| Crystal | Space group | System | Functional | Remark | Result |
|---|---|---|---|---|---|
| Zn7RhO16 | P-1 | - | r2SCAN meta-GGA | the magnetic order is undecided | maximum local magnetic moment 0.65 μB; saturation magnetic polarisation J_s 0.05 T; energy of the lowest non-ferromagnetic order relative to the ferromagnetic state 0.0 meV per magnetic atom |
| Cs2NpO10S2 | P21/c | - | r2SCAN meta-GGA | - | VB1–VB2 splitting in the spin channel of the VBM 0.00 eV; separation of the valence-band edges of the two spin channels 0.62 eV |
| orthorhombic YFeO3 | Pnma | (001) surface, ending in O over 2 O and Y | r²SCAN+U | - | calculated surface electronic gap 2.55 eV |
| HfRuIrAl | F-43m | - | HSE06 + spin-orbit coupling | - | equilibrium electron-hole pair density of the undoped crystal at 300 K 2.1e+15 cm^-3; equilibrium electron-hole pair density of the undoped crystal at 600 K 6.3e+17 cm^-3; equilibrium electron-hole pair density of the undoped crystal at 900 K 5.6e+18 cm^-3 |
| CuY3SiS7 | P63 | missing S atom, Wyckoff position 6c at (0.11, 0.58, 0.74) | r²SCAN with HSE06 band edges | further charges may be stable | zero-phonon line energy E_ZPL for capture of a hole by the defect with charge +1 1.62 eV; reorganization energy for hole capture by the q = +1 defect 1.51 eV; average phonon energy for hole capture in charge state +1 15 meV; S (Huang–Rhys, lower bound) for h⁺ capture at q = +1 97.5; classical barrier ΔE_b for non-radiative hole capture in the +1 charge state 0.00 eV |
| BiLaCaTe | R3m | - | r²SCAN+rVV10 | - | energy above the convex hull 68 meV atom⁻¹; atomization energy per atom 4.42 eV/atom; D_calc 6.19 g/cm3; DFT+SOC formation energy -1.536 eV/atom |
| Ti3In | I4/mmm | - | r2SCAN meta-GGA | - | maximum local magnetic moment 0.79 μB; saturation magnetic polarisation J_s 0.00 T; absolute DOS spin polarization at E_F 0.00 % |
| SnRb6Br8 | R-3 | - | r²SCAN+rVV10 | - | centroid of the occupied Br 4p PDOS (E_VBM = 0) -1.59 eV |